Simulation summary

| Formula | Theory | Remark | Result |
|---|---|---|---|
| Ni3Al on amorphous ZrO2 | r2SCAN | a learned potential made the glass | vacuum WF of the gate electrode with the dielectric removed 4.295 eV; work of separation with slabs frozen at the interface geometry 2.069 J m⁻² |
| a-HfO₂ with a crystalline Ni₃Ti metal gate | r2SCAN | a learned potential made the glass | vacuum WF of the gate electrode with the dielectric removed 4.146 eV; work of separation with slabs frozen at the interface geometry 3.283 J m⁻² |
| a-ZrO₂ with a crystalline MoTa metal gate, with 2 O/nm² at the interface | r2SCAN | a learned potential made the glass | vacuum WF of the gate electrode with the dielectric removed 4.843 eV; work of separation with slabs frozen at the interface geometry 3.290 J m⁻² |
| a-ZrO₂ with a crystalline Nb₃MoC₄ metal gate, with 2 O/nm² at the interface | r2SCAN | a learned potential made the glass | vacuum WF of the gate electrode with the dielectric removed 5.489 eV; work of separation with slabs frozen at the interface geometry 3.343 J m⁻² |
| a-HfO₂ with a Ni₃Cr metal gate | r2SCAN | a learned potential made the glass | vacuum WF of the gate electrode with the dielectric removed 4.347 eV; work of separation with slabs frozen at the interface geometry 2.226 J m⁻² |
| a-HfO₂ with a NbTi metal gate | r2SCAN | a learned potential made the glass | vacuum WF of the gate electrode with the dielectric removed 3.698 eV; work of separation with slabs frozen at the interface geometry 3.885 J m⁻² |
| a-HfO₂ with a crystalline Os₃Cu metal gate, with 2 O/nm² at the interface | r2SCAN | a learned potential made the glass | vacuum WF of the gate electrode with the dielectric removed 5.580 eV; work of separation with slabs frozen at the interface geometry 1.724 J m⁻² |
| a-HfO₂ with an InNb metal gate | r2SCAN | a learned potential made the glass | vacuum WF of the gate electrode with the dielectric removed 4.125 eV; work of separation with slabs frozen at the interface geometry 0.768 J m⁻² |
| a-HfSiO₄ with a crystalline MoN metal gate, with 4.5 O/nm² at the interface | r2SCAN | a learned potential made the glass | vacuum WF of the gate electrode with the dielectric removed 5.397 eV |
| a-HfSiO₄ with a Mg₃Si metal gate | r2SCAN | a learned potential made the glass | vacuum WF of the gate electrode with the dielectric removed 3.46 eV |
| a-HfO₂ with a largely disordered AlCa metal gate, with 7 O/nm² at the interface | r2SCAN | a learned potential made the glass | vacuum WF of the gate electrode with the dielectric removed 2.941 eV |
| a-ZrO₂ with a Ru₃Y metal gate | r2SCAN | a learned potential made the glass | vacuum WF of the gate electrode with the dielectric removed 3.18 eV; work of separation with slabs frozen at the interface geometry 3.44 J m⁻² |
| crystalline AlTa on amorphous ZrO2 with 7 O/nm² between them | r2SCAN | a learned potential made the glass | vacuum WF of the gate electrode with the dielectric removed 4.547 eV; work of separation with slabs frozen at the interface geometry 2.647 J m⁻² |
| a-HfO₂ with a crystalline Hf₃Nb metal gate, with 4.5 O/nm² at the interface | r2SCAN | a learned potential made the glass | vacuum WF of the gate electrode with the dielectric removed 3.946 eV; work of separation with slabs frozen at the interface geometry 3.326 J m⁻² |
| a-HfSiO₄ with a crystalline Ir₃Cu metal gate, with 7 O/nm² at the interface | r2SCAN | a learned potential made the glass | vacuum WF of the gate electrode with the dielectric removed 6.126 eV; work of separation with slabs frozen at the interface geometry 0.773 J m⁻² |
| a-ZrO₂ with a crystalline NbZrC₂ metal gate, with 7 O/nm² at the interface | r2SCAN | a learned potential made the glass | vacuum WF of the gate electrode with the dielectric removed 5.197 eV |